Computed values

PBEsol gives BaCu2S2 [I4/mmm] (+3% biaxial strain in the (001) plane) a lowest optical phonon at the zone centre (negative if imaginary) of 64.62 cm⁻¹.